According to r²SCAN, HfZr₄N (No. 15) has a coherence length without defects in r2SCAN of 1458 nm, a London penetration depth without defects in r2SCAN of 105 nm, a product of λ and the phonons' mean square energy in r2SCAN of 160 meV² and a logarithmic mean energy of the phonons that couple of 15.7 meV.